Calculated properties

orthorhombic HfZrAs2Se2 (space group Imm2, orthorhombic) by r²SCAN → mean Hf Bader volume 13.3 Å^3, mean Zr Bader volume 13.5 Å^3, mean As Bader volume 23.2 Å^3, mean Se Bader volume 24.6 Å^3
tetragonal Y5CSe4 (space group I4/m, tetragonal) by r²SCAN → mean Y Bader volume 15.7 Å^3, mean C Bader volume 23.2 Å^3, mean Se Bader volume 31.1 Å^3